Calculated properties

## B4Mn2Mo(112) surface in #71
RPBE results
remark: on (112), nearest to B and Mo
RPBE activation energy for H2 dissociation from the gas phase: 0.11 eV
RPBE activation energy for H2* dissociation: 0.28 eV
RPBE transition-state energy for H2 dissociation: 0.11 eV
DFT-RPBE energy of side-by-side H2 dissociation products: -0.14 eV